Calculations on FeNb<sub>2</sub>S<sub>3</sub>Te<sub>3</sub> in Cm, no. 8 with rVV10 yield a volume of the unit cell (Z = 2) of 423.5 Å³ and a volume per atom of 23.53 Å³.
Calculations on Ca3CoC4 in C2/m with r²SCAN yield a volume of the unit cell of 244.4 Å³ and a number of formula units Z of 2.
With r²SCAN+D4, we obtain for MoO<sub>2</sub>(HPO<sub>4</sub>)·H<sub>2</sub>O in P2<sub>1</sub>/m, no. 11 a volume of the unit cell (Z = 2) of 277.4 Å³.
Calculations on ordered Cd<sub>0.75</sub>Hg<sub>0.25</sub>Se<sub>0.25</sub>Te<sub>0.75</sub> in Pmm2, no. 25 with PET-OMAD-S (machine-learned potential) yield a volume of the unit cell of 261.8 Å³, a number of atoms in the cell of 8 and a volume per atom of 32.73 Å³.
With LDA, we obtain for AlGa<sub>2</sub>P<sub>3</sub> in Cc, no. 9 a volume of the unit cell (Z = 4) of 474.2 Å³.
With HSE06, we obtain for dolomite-type B<sub>2</sub>O<sub>6</sub>SnSr a volume of the unit cell (hexagonal axes, 30 atoms) of 357.6 Å³ and a volume per atom of 11.92 Å³.
With SOGGA, we obtain for CaPd2Ag4 in I4/mmm a volume of the unit cell of 248.1 Å³, a number of atoms in the cell of 14 and a volume per atom of 17.72 Å³.
Calculations on Cu<sub>5</sub>Nb<sub>6</sub>Rh in C2/m, no. 12 with PET-OMat-S (machine-learned potential) yield a volume of the unit cell (Z = 2) of 366.8 Å³ and a volume per atom of 15.28 Å³.
Calculations on Rh<sub>5</sub>Zn in P4/mmm, no. 123 with LDA yield a volume of the unit cell of 79.16 Å³ and a number of formula units Z of 1.
Calculations on CeRbS<sub>2</sub> in R-3m, no. 166 with HSE06 yield a volume of the unit cell (hexagonal axes) of 360.9 Å³, a number of atoms in the cell of 12 and a volume per atom of 30.07 Å³.
With r²SCAN, we obtain for Bi<sub>3</sub>Pd<sub>7</sub> in C2/m, no. 12 a volume of the unit cell (Z = 2) of 362.0 Å³.
Calculations on N<sub>4</sub>PtSi<sub>4</sub>Zn in P4<sub>2</sub>/mcm, no. 132 with r²SCAN+rVV10 yield a volume of the unit cell of 569.3 Å³ and a number of formula units Z of 2.